First-principles data

- ScRh3Ge2 (P63/mmc): r²SCAN 400–700 nm absorption cross section per volume of a sphere in water in the small-particle limit 14 μm²/μm³, 700–1350 nm absorption cross section per volume of a sphere in water in the small-particle limit 5.9 μm²/μm³
- Ta₂W₃Pb (Cmmm, No. 65): PBEsol DOS near EF (about ±0.2 eV) 0.596 states/eV per atom
- Tl₂Ti₂O₇ (P2₁/c, No. 14): r2SCAN with the gap of HSE06, with independent particles film extinction coefficient at 248 nm 1.44, refractive index n of the film at 248 nm 3.04
- BaIrPb (P4/nmm), at 4 GPa: PBEsol+SOC DOS near EF (about ±0.2 eV) 0.746 states/eV per atom